First-principles data

Ag2SnSe3 (Imm2), Se on Sn's site, in the growth that favours it most; r2SCAN+rVV10 with HSE06 band edges; formation energy (E_F = E_g/2): 0.90 eV
PtAg2Au6 (C2/m); r2SCAN; density of states at the Fermi energy: 0.29 per eV per atom
Sr2CoGe2O7 (P-421m); r2SCAN+U; root-mean-square displacement of Sr along one axis at 298 K: 0.101 Å; root-mean-square displacement of Co along one axis at 298 K: 0.088 Å; root-mean-square displacement of Ge along one axis at 298 K: 0.079 Å; root-mean-square displacement of O along one axis at 298 K: 0.114 Å
Im-3m W(100) on Fm-3m Cs2ZrCl6(100); r2SCAN+rVV10; shortest interatomic distance across the interface: 2.73 Å; interfacial dipole energy: 1.72 eV